We ran MACE-MPA-0 (machine-learned potential) on Mn2IrO4 (Cmmm, No. 65) (remark: doubtful: it relaxed to a cell whose proportions differ from the given one's by over 8%) and found that its unit cell volume is 179.3 Å³, its number of formula units Z is 2 and its volume per atom is 12.81 Å³.